Calculated properties

When the (111) surface of BaSn2O3 (C2/c) is calculated with band alignment (HSE06, as a correction to r2SCAN+rVV10), the HER driving force of conduction-band electrons at pH 7 from HSE06 is 1.71 eV, the HSE06 driving force for water oxidation at pH 7 is -1.30 eV and the HSE06 limiting driving force for water splitting at pH 7 on the most stable surface is -1.30 eV.